DFT results

Formula, Space group, Functional, Result
tetragonal NaCu4S3, P4/mmm, PET-OMat-S (machine-learned potential), unit cell volume (Z = 1) 131.6 Å³
Nb2GaC MAX phase, P63/mmc, r²SCAN, unit cell volume (Z = 2) 115.6 Å³; volume per atom 14.45 Å³